Calculated properties

| Crystal | Space group | Functional | Remark | Result |
|---|---|---|---|---|
| MgSb₂Se₄ | Cmc2₁ | r2SCAN+rVV10 | - | net magnetic moment 0.00 μB per formula unit |
| LuAl₃C₃ | P6₃/mmc | r2SCAN+rVV10 | - | net magnetic moment 0.00 μB per formula unit |
| Sc2Al | I4/mcm | r²SCAN | - | total spin moment 1.25 μB per formula unit |
| LuSb3O8 | C2 | r2SCAN+rVV10 | - | net moment per formula unit 0.00 μB |
| AgIn₃P₂Te₂ | P4̄m2 | r2SCAN+rVV10 | - | net magnetic moment 0.00 μB/formula unit |
| SnS₃ | P2₁/m | r2SCAN+rVV10 | - | total spin moment 0.00 μB per formula unit |
| Lu₂RuO₆ | P2₁2₁2₁ | r²SCAN | - | net magnetic moment 2.00 μB per formula unit |
| Pb4HgS5 | Amm2 | r2SCAN+rVV10 | - | magnetic moment 0.00 μB per formula unit |
| Li2BaIr3 | P6/mmm | PBE | - | magnetic moment 0.00 μB/formula unit |
| Cs₂NiGeCl₆ | Fm3̄m | r2SCAN+rVV10 | - | total spin moment per formula unit 0.00 μB |
| Hf₂TiSb | I4/mcm | r²SCAN | the magnetic order is undecided | magnetic moment per formula unit 0.26 μB |
| NiZr₃S₆ | R3̄ | r²SCAN | - | magnetic moment 0.00 μB per formula unit |
| Hf₂Ir₂Co₂InPb | P4̄m2 | PBEsol | another spin order may be lower | magnetic moment 2.97 μB/formula unit |
| Cs₂LiRuC₆N₆ | Fm3̄m | AM05 | another spin order may be lower | total magnetic moment per formula unit 0.93 μB |
| BaW₆Br₁₁Cl₃ | R3 | r²SCAN | - | total magnetic moment 0.00 μB per formula unit |
| K3MgTi7O16 | P1 | r2SCAN+U | - | net moment 1.00 μB/formula unit |
| Ca₂Rh₃ | Immm | HSE06 | other calculations of this phase find no net moment | magnetic moment 1.45 μB/formula unit |
| KCuPuSeS2 | P21/m | r2SCAN+rVV10 | - | total spin moment 4.16 μB/formula unit |
| PbCo₂ZrO₆ | P4/mmm | PBE | doubtful | net moment per formula unit 0.48 μB |
| Fe₂PdB₂ | P4/mbm | revTPSS | another spin order may be lower | total magnetic moment 4.38 μB/formula unit |
| CsK2Bi2Ta3O12 | R-3m | r²SCAN | - | total magnetic moment per formula unit 0.00 μB |
| Cs₂CdGeSe₄ | Pca2₁ | r2SCAN+rVV10 | - | magnetic moment 0.00 μB/formula unit |
| BaMoF₆ | Fm3̄m | r2SCAN+U | the magnetic order is undecided | total spin moment 0.00 μB/formula unit |
| PbTe₂ | I4/mcm | PBEsol | - | magnetic moment per formula unit 0.00 μB |
| Hf₃₂CuC₂₈S₈ | P3m1 | r²SCAN | - | magnetic moment per formula unit 0.00 μB |
| Co₃PbC | Pm3̄m | r²SCAN | another spin order may be lower | total magnetic moment 3.17 μB/formula unit |
| filled skutterudite BaOs₄Sb₁₂ | - | r²SCAN | - | net magnetic moment 0.00 μB/formula unit |
| NaCd₂InS₄ | Cm | r2SCAN+rVV10 | - | magnetic moment per formula unit 0.00 μB |
| RbBS₆ | P4̄ | r²SCAN | - | net moment per formula unit 0.00 μB |
| Tm₂O₂Se (thulium oxyselenide) | P3̄m1 | PBEsol+SOC | other calculations of this phase find no net moment | total spin moment 3.36 μB per formula unit |
| chromium germanium carbide MAX phase | - | r²SCAN | - | magnetic moment 0.00 μB/formula unit |
| AgMnP₂S₆ | C2 | r2SCAN+rVV10 | - | total magnetic moment per formula unit 0.00 μB |